Computed values

orthorhombic Sn2MgCa3 [#72], 600 K by r²SCAN → cubic anharmonic force as a percentage of the harmonic force at classical thermal displacements 27, 100 × τ_4ph⁻¹/τ_total⁻¹ for heat-carrying modes 15, 100 × κ_C/(κ_P + κ_C) 16
monoclinic AlKP4O12 [#12], 600 K by r²SCAN → cubic anharmonic force as a percentage of the harmonic force at classical thermal displacements 17